Simulation summary

At the r2SCAN meta-GGA level, Y3Ag2 (space group I4/mmm) shows a d(log moment)/d(log volume) of -0.35 and a bulk modulus under hydrostatic loading of 61.3 GPa.
At the r2SCAN+rVV10 level, La3NBr6 (space group Pbca, no. 61) shows an electron effective mass along b of 10 mₑ, an electron effective mass along the a axis of 12 mₑ and an electron effective mass along c of 30 mₑ.
At the r2SCAN+rVV10 shifted to the HSE06 gap level, Tl2PaSb2S6 (space group C2/m) shows a calculated excess of the optical onset over the energy gap of 0.17 eV, an absorption threshold for vertical transitions at α = 10 μm⁻¹ of 3.44 eV, an α_direct at λ = 589 nm of 2.8 per μm and an ideal solar cell efficiency for a 0.5 μm thick absorber with direct absorption only of 20.0 %.
At the r2SCAN+rVV10 level, Ti0.85Bi0.08Si0.07O1.96 glass (remark: a learned potential made the glass) shows a Cahill-Watson-Pohl minimum thermal conductivity at room temperature of 1.1 W/m·K, a high-temperature amorphous limit of thermal conductivity (Cahill–Pohl) of 1.3 W/m·K, a longitudinal wave velocity of 5.98 km/s and a shear wave speed of 3.14 km/s.
According to r2SCAN+rVV10, C11H17NO5 (space group P21, no. 4) has an effective mass of electrons at an angle of 2° to the crystallographic a axis of 8.7 mₑ.
At the r2SCAN+rVV10 with HSE06 band edges level, ZnPtF6 (01-12) covered by Bi (01-12) (remark: this method failed a lab check: a barrier's change between two metals on one substrate) shows a barrier height ΦBn of 0.617 eV and a barrier height ΦBp of 3.65 eV.
According to HSE06 hybrid DFT, MgCdO2 (space group Pna21) has a magnetization M of 0.00 μB/atom.
At the HSE06 hybrid DFT level, La2As4O9 (space group P-1, no. 2) shows a calculated band gap Eg of 4.66 eV.